First-principles data

Formula	Space group	Case	Method	Result	measured
rhombohedral Rb4CaBr6	No. 167	-	r²SCAN+rVV10	vibrational entropy (50 K) 121 J/(mol K); vibrational entropy (100 K) 265 J/(mol K); vibrational entropy (200 K) 440 J/(mol K); vibrational entropy (298 K) 547 J/(mol K); vibrational entropy (600 K) 736 J/(mol K); vibrational entropy (1000 K) 876 J/(mol K)	-
orthorhombic LaAuIn2	No. 63	-	r2SCAN	energy above hull 19 meV/atom; cohesive energy 3.74 eV/atom; states at Fermi level 0.43 per eV per atom; unenhanced Sommerfeld coefficient 4.04 mJ/(mol K²); density 9.51 g/cm³; formation energy with spin-orbit coupling -0.717 eV/atom	-
tetragonal TaPt	No. 129	-	PET-OMAD-S (machine-learned potential)	lowest optical phonon at the zone centre (negative if imaginary) 109.4 cm⁻¹; mean linear thermal expansion coefficient at 300 K 6.779 10⁻⁶/K; mean Grüneisen parameter at 300 K 2.013; heat capacity at constant pressure at 300 K 48.84 J/(mol K); entropy at 298.15 K 78.02 J/(mol K)	-
monoclinic Ca3Ga4Ge4	No. 12	-	r2SCAN	energy above hull 85 meV/atom; cohesive energy 3.45 eV/atom; states at Fermi level 0.25 per eV per atom; unenhanced Sommerfeld coefficient 6.6 mJ/(mol K²); density 4.76 g/cm³	-
La6Mg22Al	Fm-3m	-	r2SCAN	vibrational entropy (50 K) 119 J/(mol K); vibrational entropy (100 K) 351 J/(mol K); vibrational entropy (200 K) 742 J/(mol K); vibrational entropy (298 K) 1006 J/(mol K); vibrational entropy (600 K) 1496 J/(mol K); vibrational entropy (1000 K) 1862 J/(mol K)	-
cubic CoPt7	No. 225	-	r2SCAN	vibrational entropy (50 K) 40.0 J/(mol K); vibrational entropy (100 K) 121.6 J/(mol K); vibrational entropy (200 K) 240.0 J/(mol K); vibrational entropy (298 K) 316.0 J/(mol K); vibrational entropy (600 K) 452.8 J/(mol K); vibrational entropy (1000 K) 554.4 J/(mol K)	-
hexagonal Er3NiAl3Ge2	No. 189	-	r2SCAN	vibrational entropy (50 K) 25.2 J/(mol K); vibrational entropy (100 K) 92.7 J/(mol K); vibrational entropy (200 K) 210.6 J/(mol K); vibrational entropy (298 K) 291.6 J/(mol K); vibrational entropy (600 K) 442.8 J/(mol K); vibrational entropy (1000 K) 556.2 J/(mol K)	-
tetragonal CrFe2GaC	No. 123	-	PBEsol+DMFT	electronic heat capacity coefficient γ 88.35 mJ/(mol K²)	-
hexagonal Zr5Pt3	No. 193	-	r²SCAN, harmonic, at constant volume	harmonic heat capacity at 298 K by r2SCAN 193.6 J/(mol K)	-
monoclinic Ca(NH2)2	No. 14	-	r2SCAN	vibrational entropy (50 K) 6.3 J/(mol K); vibrational entropy (100 K) 23.8 J/(mol K); vibrational entropy (200 K) 65.8 J/(mol K); vibrational entropy (298 K) 101.5 J/(mol K); vibrational entropy (600 K) 179.9 J/(mol K); vibrational entropy (1000 K) 247.1 J/(mol K)	-
tetragonal Ti2TaRu	No. 123	-	r2SCAN	energy above hull 41 meV/atom; cohesive energy 6.30 eV/atom; states at Fermi level 0.90 per eV per atom; unenhanced Sommerfeld coefficient 8.48 mJ/(mol K²); density 9.84 g/cm³; formation energy with spin-orbit coupling -0.398 eV/atom	-
Hf6Fe5Rh	Immm	-	r2SCAN	energy above hull 46 meV/atom; cohesive energy 5.85 eV/atom; states at Fermi level 0.41 per eV per atom; unenhanced Sommerfeld coefficient 11.6 mJ/(mol K²); density 12.72 g/cm³; formation energy with spin-orbit coupling -0.285 eV/atom	-
L12 TiCo3	No. 221	-	PBEsol+DMFT	electronic heat capacity coefficient γ 24.696 mJ/(mol K²)	-
rhombohedral Mg4Ag3Ge	No. 166	-	r2SCAN	energy above hull 73 meV/atom; cohesive energy 2.59 eV/atom; states at Fermi level 0.29 per eV per atom; unenhanced Sommerfeld coefficient 5.52 mJ/(mol K²); density 5.61 g/cm³	-
monoclinic Ni5Pt	No. 8	-	r2SCAN	energy above hull 77 meV/atom; cohesive energy 4.81 eV/atom; states at Fermi level 1.18 per eV per atom; unenhanced Sommerfeld coefficient 16.62 mJ/(mol K²); density 11.74 g/cm³; formation energy with spin-orbit coupling 0.017 eV/atom	-
orthorhombic BaRhBiSb	No. 63	-	r²SCAN+rVV10	energy above hull 69 meV/atom; cohesive energy 4.10 eV/atom; states at Fermi level 0.47 per eV per atom; unenhanced Sommerfeld coefficient 4.40 mJ/(mol K²); density 8.37 g/cm³; formation energy with spin-orbit coupling -0.733 eV/atom	-
rhombohedral Ag3Bi3SnSe8	No. 166	-	r²SCAN+rVV10	energy above hull 5 meV/atom; cohesive energy 3.16 eV/atom; states at Fermi level 0.015 per eV per atom; unenhanced Sommerfeld coefficient 0.6 mJ/(mol K²); density 7.38 g/cm³; formation energy with spin-orbit coupling -0.297 eV/atom	-
FeNiSi	Pnma	-	r2SCAN	energy above hull 32 meV/atom; cohesive energy 5.02 eV/atom; states at Fermi level 0.33 per eV per atom; unenhanced Sommerfeld coefficient 2.37 mJ/(mol K²); density 6.93 g/cm³	-
hexagonal W3MoTe2Se6	No. 187	-	r²SCAN+rVV10	isochoric heat capacity (50 K) 72 J/(mol K); isochoric heat capacity (100 K) 175 J/(mol K); isochoric heat capacity (200 K) 257 J/(mol K); isochoric heat capacity (298 K) 278 J/(mol K); isochoric heat capacity (600 K) 294 J/(mol K); isochoric heat capacity (1000 K) 298 J/(mol K)	-
tetragonal Mg2ZrAu3	No. 123	-	r2SCAN	energy above hull 33 meV/atom; cohesive energy 3.83 eV/atom; states at Fermi level 0.42 per eV per atom; unenhanced Sommerfeld coefficient 5.94 mJ/(mol K²); density 11.07 g/cm³; formation energy with spin-orbit coupling -0.614 eV/atom	-
rhombohedral Nb2V3Ru	No. 166	-	r2SCAN	energy above hull 0.0 meV/atom; cohesive energy 5.78 eV/atom; states at Fermi level 0.72 per eV per atom; unenhanced Sommerfeld coefficient 10.26 mJ/(mol K²); density 8.02 g/cm³	-
CoB	Pnma	double counting: fixed, bands: pbesol, kelvin: 600	PBEsol+DMFT at 600 K with a fixed double counting, paramagnetic	paramagnet's gap by DMFT 0.0 eV; mass enhancement by DMFT 1.32; electronic heat capacity coefficient γ by DMFT, per formula unit 0.6 mJ/(mol K²); paramagnet's largest lasting local moment along one axis by DMFT 0.03 μB; largest instantaneous local moment along one axis by DMFT 1.41 μB	CoB (Pnma): band gap 0 eV (a metal, no gap), Sommerfeld coefficient 0.66 mJ/(mol K²)
hexagonal Zr3MnAl3Si2	No. 189	-	PBEsol+DMFT	electronic heat capacity coefficient γ 10.728 mJ/(mol K²)	-
211 MAX phase Nb2AlC	-	-	PBEsol+DMFT	electronic heat capacity coefficient γ 4.532 mJ/(mol K²)	Sommerfeld coefficient 6 mJ/(mol K²) (MAX phase, low-temperature heat capacity)